Calculated properties

PET-MAD-S 1.6 (machine-learned potential) gives Mg2Zn2STe2Se [Pm] a cell volume V (8 atoms) of 212.9 Å³ and a volume per atom of 26.61 Å³.
r²SCAN predicts that Ti4Be5Si3 [Pmn21] has a unit cell volume of 288.2 Å³, a number of atoms in the cell of 24 and a volume per atom of 12.01 Å³.
r²SCAN gives InAlN2 [I-42d] a volume of the conventional unit cell of 203.5 Å³, a number of formula units Z of 4 and a volume per atom of 12.72 Å³.
r²SCAN predicts that sodium metaphosphate [I41/a] has a cell volume V (Z = 16) of 1016 Å³ and a volume per atom of 12.70 Å³.
r²SCAN predicts that Mn3Zn2Ge5 [Cmcm] has a unit-cell volume of 2781 Å³ and a number of atoms in the cell of 160.
PET-OMat-S+D3(BJ) (machine-learned potential) predicts that C10H20MgO12 [P-1] has a conventional cell volume of 368.5 Å³ and a number of atoms in the cell of 43.
r²SCAN predicts that Cd5BeS3Te3 [Cm] has a unit cell volume (24 atoms) of 665.0 Å³ and a volume per atom of 27.71 Å³.
GGA-PBEsol gives Mo3Si4 [I4/mmm] a unit cell volume (14 atoms) of 189.8 Å³.
r²SCAN gives Sr12Ge3SiO8 [P42/nmc] a unit cell volume of 1042 Å³, a number of formula units Z of 2 and a volume per atom of 21.70 Å³.
GGA-PBEsol gives Zr2N [P42/mnm] a unit cell volume of 94.44 Å³ and a number of atoms in the cell of 6.
r²SCAN gives Ti2Mn [I4/mcm] a unit cell volume (12 atoms) of 195.5 Å³ and a volume per atom of 16.29 Å³.
DFT-LDA predicts that LaYNi4Ga2 [P-6m2] has a unit cell volume of 129.6 Å³ and a number of formula units Z of 1.
r²SCAN gives DyCuGe [P63mc] a cell volume V (Z = 2) of 112.3 Å³.
GGA-PBEsol gives δ-tungsten mononitride [P-6m2] a unit cell volume of 20.20 Å³ and a number of formula units Z of 1.
r²SCAN predicts that SrZnSn5 [Cmc21] has a cell volume (28 atoms) of 887.9 Å³.
r2SCAN+rVV10 predicts that K4SCl2 [I41/amd] has a volume of the conventional unit cell of 894.0 Å³ and a number of formula units Z of 4.
r2SCAN+rVV10 gives CsCdInBr6 [P312] a unit cell volume (Z = 1) of 344.4 Å³.
HSE predicts that Bi2LaGaO6 [R3] has a cell volume (hexagonal axes, Z = 3) of 450.7 Å³.
rev-vdW-DF2 gives GeAs2Te4 [Pmn21] a cell volume (Z = 4) of 789.9 Å³.
r2SCAN+U gives MgMnF4 [Cmmm] a unit cell volume (Z = 2) of 144.4 Å³.
r2SCAN+D3(BJ) predicts that C2Cl4N3P [Cmcm] has a conventional cell volume of 773.7 Å³ and a number of atoms in the cell of 40.
GGA-PBEsol gives Pb4SnSeTe4 [I4/mmm] a cell volume V of 643.1 Å³ and a number of formula units Z of 2.
r2SCAN+rVV10 predicts that Mg3Sb2As2O6F6 [Fmm2] has a cell volume V (76 atoms) of 1011 Å³.
r2SCAN+rVV10 predicts that low-temperature lithium arsenate has a unit cell volume of 163.7 Å³ and a number of atoms in the cell of 16.